Calculated properties

With r2SCAN, we obtain for trigonal Ba2NiZn6 [#164] an average Bader charge of Ba of 1.20 e, an average Bader charge of Ni of -0.59 e and an average Bader charge of Zn of -0.30 e.
Calculations on monoclinic La2CoMnO6 [#12] with r2SCAN+U yield a μ_Co of 2.51 μB and a μ_Mn of 2.76 μB.